DFT results

r2SCAN+U shifted to the HSE06 gap gives KMn(HSO$_4$)(SO$_4$)·2H$_2$O [P1, triclinic] an onset of direct absorption at 1 per μm of 7.62 eV, a calculated onset above band gap of 1.87 eV, an onset of direct absorption at 10 per μm of 7.95 eV, a direct absorption at 589 nm of 0.00 per μm and an efficiency of an ideal solar cell 0.5 μm thick by direct absorption of 0.0 %.
r2SCAN shifted to the HSE06 gap predicts that Ag$_3$F$_6$La [P2$_1$/c, monoclinic] has an onset of direct absorption at 1 per μm of 3.86 eV, a calculated onset above band gap of 0.69 eV, an onset of direct absorption at 10 per μm of 4.70 eV, a direct absorption at 589 nm of 0.00 per μm and an efficiency of an ideal solar cell 0.5 μm thick by direct absorption of 0.5 %.